With DFT-PBEsol, we obtain for trigonal SrOsFeSe6 (P-31m, #162) (remark: not the ground state) a formation energy per atom of -0.4 eV atom⁻¹.
With optB88-vdW, we obtain for rhombohedral Na2PdI6 (R-3, #148) an atomic volume of 35 Å³/atom.
With DFT-r2SCAN, we obtain for a sigma-Ta2Al(001) slab (P42/mnm, #136) (outermost layer Ta6Al5, subsurface 4 Ta and, on the other side, outermost layer 4 Ta, subsurface Ta6Al5) an avg. surface energy γs of 2.55 J m-2 and an average isotropic surface stress (positive = tensile) of 2.1 N/m.
Calculations on rhombohedral Bi2Sn3As6 (R3m, #160) with DFT-r2SCAN yield a computed bandgap energy of 0.0 eV.